First-principles data

Compound & Symmetry & Functional & Result \\
\hline
cesium sodium cadmium phosphide CsNaCd2P2 & P4mm, no. 99 & MACE-MPA-0 (machine-learned potential) & elastic stiffness constant C11 51.01 GPa; elastic stiffness constant C12 8.57 GPa; elastic stiffness constant C13 7.54 GPa; elastic stiffness constant C33 18.11 GPa; elastic stiffness constant C44 -7.87 GPa \\
Li7Cu & Fm-3m & SevenNet-0 (machine-learned potential) & elastic stiffness constant C11 12.44 GPa; elastic stiffness constant C12 15.15 GPa; elastic stiffness constant C44 13.45 GPa \\